First-principles data

Within r2SCAN meta-GGA, Pd5PtBi4 (space group Pmm2) is found to have a mass density of 12.73 g/cm³, an E$_{hull}$ (compound itself excluded from the hull) of 61 meV atom⁻¹, an E$_{coh}$ per atom of 3.75 eV atom⁻¹ and a DOS at the Fermi level of 0.45 per eV per atom.
triclinic Cs$_{3}$NiO$_{2}$(O$_{2}$)$_{2}$ (space group P$\bar{1}$, triclinic) was studied in r2SCAN+U, where its mass density equals 4.08 g/cm³.
Measurements on PtS (P42/mmc) find a density of 10.254 g/cm³ (cooperite, X-ray). tetragonal PtS was studied in r2SCAN+D4, where its mass density equals 10.20 g/cm³ and its E$_{hull}$ (compound itself excluded from the hull) equals -119 meV atom⁻¹.
tetragonal intermetallic ScCoGaAl$_{4}$ (space group P4/mmm, tetragonal) was studied in r2SCAN meta-GGA, where its mass density equals 4.23 g/cm³, its E$_{coh}$ per atom equals 4.20 eV atom⁻¹ and its DOS at the Fermi level equals 0.274 per eV per atom.
Within r2SCAN meta-GGA, trigonal potassium gold telluride KAu$_{3}$Te$_{2}$ (space group P$\bar{3}$m1, trigonal) is found to have a mass density of 7.42 g/cm³, an E$_{hull}$ (compound itself excluded from the hull) of 31 meV atom⁻¹ and an E$_{coh}$ per atom of 3.00 eV atom⁻¹.
tetragonal lithium nickel iron oxide LiNi$_{2}$FeO$_{4}$ (space group I$\bar{4}$m2, tetragonal) was studied in r2SCAN+U, where its mass density equals 5.69 g/cm³ and its E$_{hull}$ (compound itself excluded from the hull) equals 29 meV atom⁻¹.
Within r2SCAN+rVV10, tetragonal LiZnSbS$_{4}$ (space group I$\bar{4}$, tetragonal) is found to have a mass density of 3.32 g/cm³, an E$_{hull}$ (compound itself excluded from the hull) of 71 meV atom⁻¹ and an E$_{coh}$ per atom of 3.29 eV atom⁻¹.
Within r2SCAN+rVV10, monoclinic YCCl (space group C2/m, monoclinic) is found to have a mass density of 3.84 g/cm³, an E$_{hull}$ (compound itself excluded from the hull) of 17 meV atom⁻¹, an E$_{coh}$ per atom of 6.00 eV atom⁻¹ and a DOS at the Fermi level of 0.24 per eV per atom.
Within r2SCAN+D4, NH2Cl (space group P21) is found to have a mass density of 1.47 g/cm³ and an E$_{hull}$ (compound itself excluded from the hull) of 443 meV atom⁻¹.
tetragonal lanthanum rhenium nitride La$_{5}$Re$_{3}$N$_{11}$ (space group P4/mmm, tetragonal) was studied in r2SCAN meta-GGA, where its mass density equals 8.99 g/cm³, its E$_{hull}$ (compound itself excluded from the hull) equals 45 meV atom⁻¹, its E$_{coh}$ per atom equals 6.08 eV atom⁻¹ and its DOS at the Fermi level equals 0.23 per eV per atom.
Within r2SCAN+U, FeP2O7 (space group C2) is found to have a mass density of 3.31 g/cm³.
Within r2SCAN+rVV10, monoclinic Cr$_{2}$AsP$_{3}$ (space group Pm, monoclinic) is found to have a mass density of 4.82 g/cm³, an E$_{hull}$ (compound itself excluded from the hull) of 32 meV atom⁻¹ and an E$_{coh}$ per atom of 3.92 eV atom⁻¹.
Within r2SCAN meta-GGA, orthorhombic MgPt(CN)$_{2}$ (space group Immm, orthorhombic) is found to have a mass density of 5.53 g/cm³, an E$_{hull}$ (compound itself excluded from the hull) of 265 meV atom⁻¹, an E$_{coh}$ per atom of 5.60 eV atom⁻¹ and a DOS at the Fermi level of 0.09 per eV per atom.
Within r2SCAN+rVV10, triclinic NaSbCl2F4 (space group No. 2) is found to have a mass density of 2.97 g/cm³ and an E$_{coh}$ per atom of 3.48 eV atom⁻¹.
monoclinic praseodymium iron silicide PrFeSi$_{2}$ (space group P2$_{1}$/m, monoclinic) was studied in r2SCAN meta-GGA, where its mass density equals 5.87 g/cm³, its E$_{hull}$ (compound itself excluded from the hull) equals -7 meV atom⁻¹ and its DOS at the Fermi level equals 0.37 per eV per atom.
Within r2SCAN meta-GGA, trigonal cesium uranium titanium selenide Cs$_{2}$UTiSe$_{6}$ (space group P$\bar{3}$m1, trigonal) is found to have a mass density of 5.11 g/cm³, an E$_{hull}$ (compound itself excluded from the hull) of 41 meV atom⁻¹, an E$_{coh}$ per atom of 4.04 eV atom⁻¹ and a DOS at the Fermi level of 0.32 per eV per atom.